Calculated properties

LDA predicts that tetragonal K$_3$InI$_4$ (No. 139) has a unit cell volume (Z = 2) of 630.6 Å³.
GGA-PBEsol gives akimotoite (MgSiO$_3$) a unit-cell volume (hexagonal axes) of 265.1 Å³ and a number of formula units Z of 6.
r²SCAN predicts that hexagonal Zr$_5$CSb$_3$ (No. 193) has a unit cell volume (18 atoms) of 359.3 Å³.
r²SCAN gives monoclinic ZrCoP (No. 11) a volume of the unit cell (18 atoms) of 248.8 Å³ and a volume per atom of 13.82 Å³.
r²SCAN gives orthorhombic Hf$_3$Mn$_4$P$_4$ (No. 71) a conventional cell volume of 312.6 Å³, a number of atoms in the cell of 22 and a volume per atom of 14.21 Å³.
GGA-PBE predicts that tetragonal LaNi$_2$Ge$_2$ (No. 139) has a volume of the conventional unit cell of 176.4 Å³ and a number of atoms in the cell of 10.
r²SCAN gives triclinic La$_2$Si$_3$ (No. 2) a unit cell volume of 483.2 Å³, a number of atoms in the cell of 20 and a volume per atom of 24.16 Å³.
r2SCAN+rVV10 predicts that orthorhombic HfZr$_2$Ni$_4$Ge$_4$ (No. 71) has a unit cell volume (22 atoms) of 324.5 Å³.